Y3Cu3Sb4 (space group I-43d, No. 220), antisite copper on the yttrium sublattice (CuY), in the growth limit that most favours this defect by r2SCAN with HSE06 band edges (remark: further charges may be stable) => formation energy (charge 0, Fermi level at VBM) 1.93 eV, formation energy (charge -1, Fermi level at VBM) 1.94 eV, formation energy (charge -2, Fermi level at VBM) 1.99 eV